Calculated properties

| crystal | space group | case | theory | remark | E<sub>vac</sub> − E<sub>F</sub> [eV] |
|---|---|---|---|---|---|
| eta-TiNi<sub>3</sub> | - | (0001)-oriented surface, thickness t = 18.7 Å | r2SCAN+rVV10 | - | 5.15 |
| TiVTc<sub>2</sub> | Fm-3m, cubic | (110)-oriented surface | r2SCAN+rVV10 | - | 4.66 |
| B2 CoFe | Pm-3m, cubic | (110)-oriented surface, thickness t = 10.0 Å | DFT-r2SCAN | - | 4.88 |
| HfZrSe<sub>2</sub>Te<sub>2</sub> | P2/m, monoclinic | two-dimensional (2D) nanosheet, 2 monolayers | DFT-r2SCAN | doubtful | 5.05 |